compound & symmetry & system & theory & result \\
\hline
ZrGa2 on AlN(10-10) & - & - & DFT (r2SCAN) & specific interface energy γ$_i$ 2.22 J m⁻² \\
CuCd$_2$InSe$_4$ & I$\bar{4}$2m & - & MS0 & average volume per atom 26.7 Å³/atom \\
AgCd2AlSe4 & I-42m & temperature: 300, mass of: Cd, mass: 200.6 & Boltzmann equation in r2SCAN+rVV10, with Cd's mass set to 200.6 & share of κ$_{lat}$ due to interband phonon tunnelling at 300 K (r2SCAN, Boltzmann equation, mass substitution on one element) 6.00 %; four-phonon scattering fraction for heat-carrying modes at 300 K from the Boltzmann transport equation with r2SCAN and an altered atomic mass for one element 31.0 %; κ-weighted median phonon MFP at 300 K with mass substitution on one element (Boltzmann transport, r2SCAN meta-GGA) 95.4 nm; κ$_L$ along a at 300 K (BTE, r2SCAN, one element's mass modified) 1.53 W m-1 K-1; b-direction κ$_{ph}$ at 300 K from the Peierls–Boltzmann equation at the r²SCAN level, with one element assigned a different atomic mass 1.53 W m-1 K-1; κ$_{ph}$ ∥ c (300 K, phonon BTE, DFT-r2SCAN, modified mass for one element) 1.59 W m-1 K-1 \\
Sr$_7$Zr(BO$_3$)$_6$ & R$\bar{3}$ & mobile electrons & HSE06 + spin-orbit coupling & Seebeck coefficient at 600 K and a carrier concentration of 1e+18 cm⁻³ -628 μV K⁻¹; Seebeck coefficient at 600 K and a carrier concentration of 1e+19 cm⁻³ -430 μV K⁻¹; Seebeck coefficient at 600 K and a carrier concentration of 1e+20 cm⁻³ -238 μV K⁻¹; Seebeck coefficient at 600 K and a carrier concentration of 1e+21 cm⁻³ -77 μV K⁻¹ \\